Calculated properties

Crystal & Symmetry & Functional & Energy of formation [eV per atom] \\
\hline
LiV(HAsO4)(AsO4) & Pc & r2SCAN+U & -1.7 \\